r2SCAN+rVV10 with independent particles and HSE06's gap, where absorption reaches 1 per μm predicts that Mg2Zn3(Br3)2(OH)8 in P-1 (remark: by direct transitions alone, 0.09 eV above the indirect gap) has an optical absorption edge taken at α = 1 μm⁻¹ of 2.45 eV.